DFT results

Calculations on a two-dimensional crystal of Al2Si2P3Br3 in P31m, #157 (1 layer) with HSE06+D3 yield a cleavage energy of 0.15 J/m^2.

With r²SCAN+D3(BJ), we obtain for a two-dimensional crystal of TiSTe in P2/m, #10 (4 layers) a cleavage energy of 0.44 J/m^2.

Calculations on a two-dimensional crystal of Nb3TeCl7 in P-3m1, #164 (2 layers) with r²SCAN+rVV10 yield a cleavage energy of 0.26 J/m^2.

With r²SCAN+D3(BJ), we obtain for a sheet of ZrSn2S6 in P-31m (3 layers) a cleavage energy of 0.30 J/m^2.

Calculations on a two-dimensional crystal of Sn7MgO8 in Amm2, #38 (1 layer) with SevenNet-0+D3(BJ) (machine-learned potential) yield a cleavage energy of 0.41 J/m^2.

With BEEF-vdW, we obtain for a two-dimensional crystal of HfSTe in P2/m, #10 (2 layers) a cleavage energy of 0.22 J/m^2.

With r²SCAN+D3(BJ), we obtain for a two-dimensional crystal of PdSe6I2 in P-1, #2 (2 layers) a cleavage energy of 0.37 J/m^2.

Calculations on a two-dimensional crystal of Ge3Te4 in R-3m, #166 (1 layer) with rVV10 (remark: doubtful) yield a cleavage energy of 0.48 J/m^2.

With r²SCAN+rVV10, we obtain for a two-dimensional crystal of molybdenum(IV) telluride in P-6m2, #187 (2 layers) a cleavage energy of 0.28 J/m^2.

Calculations on a sheet of AsP in P21/m (4 layers) with r²SCAN+D3(BJ) yield a cleavage energy of 0.32 J/m^2.

With r²SCAN+D3(BJ), we obtain for a two-dimensional crystal of Ga2TeS in C2/m, #12 (2 layers) a cleavage energy of 0.24 J/m^2.

With rVV10, we obtain for a two-dimensional crystal of USb2O6 in C2/m, #12 (1 layer) a cleavage energy of 0.67 J/m^2.

Calculations on a two-dimensional crystal of Ta2Te3 in C2/m, #12 (1 layer) with rVV10 yield a cleavage energy of 0.44 J/m^2.

With r²SCAN+rVV10, we obtain for a sheet of NiV2F12 in P-1 (1 layer) a cleavage energy of 0.26 J/m^2.

Calculations on a sheet of SbAsO3 in P21/c (2 layers) with r²SCAN+D3(BJ) yield a cleavage energy of 0.39 J/m^2.

With rVV10, we obtain for a sheet of PdBr3 in C2/m (1 layer) a cleavage energy of 0.43 J/m^2.